Computed values

optB86b-vdW predicts that CaMn$_{2}$Sb$_{2}$ in P2$_{1}$/m, monoclinic (remark: another spin order may be lower) has a total spin moment of 4.65 μB per formula unit.
r2SCAN gives ZnH$_{2}$C$_{4}$O$_{4}$ in C2/c, monoclinic a total spin moment of 0.00 μB per formula unit.
PBEsol gives La$_{3}$IrO$_{7}$ in Cmcm, orthorhombic (remark: other calculations of this phase find no net moment) a total spin moment of 1.84 μB per formula unit.
LDA gives L12 Ni3Fe in Pm-3m a total spin moment of 4.57 μB per formula unit.
r2SCAN gives Cu$_{3}$Si$_{5}$P$_{8}$ in C2, monoclinic a total spin moment of 0.00 μB per formula unit.
r2SCAN gives Ti$_{4}$Ge$_{2}$N$_{7}$ in R3m, rhombohedral a total spin moment of 0.00 μB per formula unit.
r2SCAN predicts that CaY2S4 in Pnma has a total spin moment of 0.00 μB per formula unit.
PBEsol predicts that MnZnSe2 in P3m1 (remark: other calculations of this phase find no net moment) has a total spin moment of 5.0 μB per formula unit.